DFT results

When GaTaTiC [P-3m1] is calculated with GAM, the unit cell volume is 110.5 Å³ and the number of formula units Z is 2. We ran PET-OMAD-S (machine-learned potential) on AgCuB$_{2}$H$_{8}$ [P3m1] and found that its unit cell volume (12 atoms) is 107.8 Å³. When sodium selenite (Na$_{2}$SeO$_{3}$) [P321] is calculated with PBE (remark: doubtful: the cell isn't fully relaxed), the unit cell volume is 184.9 Å³ and the number of formula units Z is 2. We ran PBEsol on Ga$_{4}$Ag$_{4}$S$_{6}$TeSe [P1] and found that its unit cell volume is 356.4 Å³ and its number of atoms in the cell is 16. We ran r2SCAN+D3(BJ) on VMo3S2Se6 [P3m1] and found that its unit cell volume (Z = 1) is 236.7 Å³. We ran PBEsol on RbLiPtF6 [P312] and found that its unit cell volume is 149.1 Å³ and its number of atoms in the cell is 9. When K2NaLaF6 [P4/mbm] is calculated with PET-MAD-S 1.6 (machine-learned potential), the unit cell volume is 361.5 Å³, the number of atoms in the cell is 20 and the volume per atom is 18.07 Å³. When TaTiGe$_{2}$ [R-3m] is calculated with r2SCAN, the unit cell volume (hexagonal axes, Z = 3) is 210.6 Å³ and the volume per atom is 17.55 Å³. We ran PBEsol on AuAgZr$_{4}$Hf$_{2}$ [P4/mmm] and found that its unit cell volume (8 atoms) is 164.7 Å³. When MgCd$_{5}$Te$_{5}$S [Cm] is calculated with PET-OMat-S+D3(BJ) (machine-learned potential), the unit cell volume (Z = 2) is 626.4 Å³. When CdHgCu$_{4}$S$_{4}$ [C2] is calculated with r2SCAN, the unit cell volume (40 atoms) is 758.4 Å³. We ran r2SCAN+rVV10 on ZrCoSi [Pnma] and found that its unit cell volume is 175.9 Å³ and its number of atoms in the cell is 12. We ran vdW-DF on NiSBr [Pmmn] and found that its unit cell volume is 133.5 Å³ and its number of atoms in the cell is 6. We ran PBE+D3(BJ) on Ga$_{2}$In$_{2}$SSe$_{3}$ [P3m1] and found that its unit cell volume is 208.3 Å³ and its number of atoms in the cell is 8. We ran r2SCANh on CaAg8Zn15Ga8S32 [I-4] and found that its unit cell volume (128 atoms) is 2664 Å³. When LaBiOS2 [P4/nmm] is calculated with optB86b-vdW, the unit cell volume (10 atoms) is 227.3 Å³ and the volume per atom is 22.73 Å³. When Cr$_{6}$PAs$_{5}$ [R32] is calculated with SevenNet-l3i5 (machine-learned potential), the unit cell volume (hexagonal axes, 36 atoms) is 565.0 Å³. When NaCl-type plutonium monoantimonide is calculated with optPBE-vdW, the unit cell volume (8 atoms) is 249.0 Å³ and the volume per atom is 31.12 Å³. When MoHfAg$_{2}$F$_{12}$ [Cmmm] is calculated with rev-vdW-DF2, the unit cell volume is 500.9 Å³ and the number of formula units Z is 2. We ran r2SCAN+U on Cr$_{2}$Ni$_{3}$O$_{8}$ [C222$_{1}$] and found that its unit cell volume is 544.4 Å³, its number of formula units Z is 4 and its volume per atom is 10.47 Å³. We ran r2SCAN on ZnHg$_{2}$TeS$_{2}$ [Imm2] and found that its unit cell volume (Z = 2) is 319.1 Å³ and its volume per atom is 26.59 Å³. When WLi$_{3}$O$_{3}$F$_{3}$ [R3] is calculated with LDA, the unit cell volume (hexagonal axes) is 293.9 Å³ and the number of atoms in the cell is 30. When Zn$_{3}$Nb$_{4}$ [P6/mmm] is calculated with r2SCAN, the unit cell volume is 112.5 Å³, the number of atoms in the cell is 7 and the volume per atom is 16.07 Å³. When hexagonal lanthanum chloride is calculated with vdW-DF-cx, the unit cell volume (8 atoms) is 208.6 Å³.